First-principles data

compound & symmetry & theory & absorption of a small sphere in water (400 to 700 nm) [μm²/μm³] & absorption of a small sphere in water (700 to 1350 nm) [μm²/μm³] \\
\hline
monoclinic LaC (lanthanum carbide) & C2/m & r2SCAN & 25 & 7.8 \\
orthorhombic Y₃Au₂Zn₉ intermetallic & Immm & r2SCAN & 19 & 4.2 \\
rhombohedral CdMo₆S₈ (cadmium molybdenum sulfide) & R3̄ & r2SCAN & 9.6 & 2.5 \\
monoclinic BaCu₃Zn intermetallic & P2₁/m & r2SCAN & 24 & 4.0 \\
hexagonal Hf₃Pt₂AuZn₃ intermetallic & P6̄2m & r2SCAN & 13 & 5.6 \\
Ni2Te & P-3m1 & r²SCAN+rVV10 & 20 & 5.4 \\
tetragonal LaAu₂AlSi (lanthanum gold aluminum silicide) & P4/nmm & r2SCAN & 17 & 8.5 \\
Ta2Ni4Zn3 & P-3m1 & r2SCAN & 10 & 5.4 \\
hexagonal La₃Ni₃Bi intermetallic & P6₃/m & r2SCAN & 15 & 5.2 \\
tetragonal CaZn₂Si₂ (calcium zinc silicide) & I4/mmm & r2SCAN & 8.9 & 4.9 \\
tetragonal BaZn₄Ge₃ (barium zinc germanide) & P4/mmm & r2SCAN & 10 & 4.3 \\
Hf2FeAl & P4/mmm & r2SCAN & 9.4 & 4.7 \\
MgIn12Bi6 & R-3m & r²SCAN+rVV10 & 9.2 & 1.9 \\
cubic MgNiRhZn intermetallic & F4̄3m & r2SCAN & 21 & 5.6 \\
Ca2Pd5Zn4 & Fmmm & r2SCAN & 23 & 4.9 \\
SrMg4Sn2 & P42/mnm & r2SCAN & 13 & 4.1 \\
Ti3Pd5 & Ibam & r2SCAN & 10 & 4.7 \\
monoclinic In₂Ga₄Bi intermetallic & P2/m & r2SCAN & 4.0 & 1.1 \\
LaHfZrN3 & P21/m & r2SCAN & 16 & 10 \\
orthorhombic Sc₆InS₄ (scandium indium sulfide) & Cmcm & r2SCAN & 30 & 7.5 \\
hexagonal Cu₁₀Si₃ (copper silicide) & P6₃/m & r2SCAN & 16 & 5.9 \\
orthorhombic Zr₃Rh intermetallic & Cmcm & r2SCAN & 13 & 3.9 \\
Sr2MgZn2 & P4/mbm & r2SCAN & 34 & 5.3 \\
trigonal YbCd₂Sb₂ (ytterbium cadmium antimonide) & P3̄m1 & r²SCAN+rVV10 & 5.6 & 3.1 \\